DFT results

Nb2W5 (No. 12) / r2SCAN / unit cell volume (Z = 2): 228.6 Å³
K2FeAuCl6 (No. 14) / r2SCAN+rVV10 / unit cell volume (Z = 2): 511.0 Å³
Re4CoOs2Ir (No. 38) / r2SCAN / unit cell volume (16 atoms): 221.6 Å³
ScUTe3 (No. 63) / PBE / unit cell volume (Z = 4): 597.6 Å³
CoPtNi (No. 156) / PBEsol / unit cell volume: 36.88 Å³ / number of formula units Z: 1
NbMg (No. 221) / MACE-MPA-0 (machine-learned potential) / unit cell volume: 37.40 Å³ / number of formula units Z: 1
ordered Hg0.25Mg0.75Te (No. 38) / PBEsol / unit cell volume: 539.0 Å³ / number of atoms in the cell: 16
KYPt2As2 (No. 25) / PBE / unit cell volume (Z = 1): 134.8 Å³
Ta2VN3 (No. 143) / MACE-MPA-0 (machine-learned potential) / unit cell volume (12 atoms): 128.7 Å³
TiCl4 (No. 14) / PBEsol / unit cell volume (Z = 4): 683.0 Å³
ordered Zr0.5Ti0.5O2 (No. 4) / PET-OMat-S (machine-learned potential) / unit cell volume: 127.2 Å³ / number of atoms in the cell: 12
ScAgGa (No. 44) / PET-OMat-S (machine-learned potential) / unit cell volume (Z = 4): 227.0 Å³
Be2AlF7 (R-3m) / r2SCAN / unit cell volume (hexagonal axes, Z = 3): 411.9 Å³
AlB2-type HfB2 (P6/mmm) / PET-OMAD-S (machine-learned potential) / unit cell volume (Z = 1): 29.27 Å³ / volume per atom: 9.757 Å³
Ca2ScSbO6 (P21/c) / r2SCAN+rVV10 / unit cell volume: 241.4 Å³ / number of formula units Z: 2
GaTiO3 (No. 221) / r2SCAN / unit cell volume (Z = 1): 56.55 Å³